Computed values

According to HSE06, NiLaO<sub>6</sub>Cl (P312, no. 149) (remark: not the ground state) has an atomic volume of 12 Å^3/atom.
At the r²SCAN level, Ca<sub>6</sub>SrBa<sub>10</sub> (C2/m, no. 12) shows an atomic volume of 58 Å^3/atom.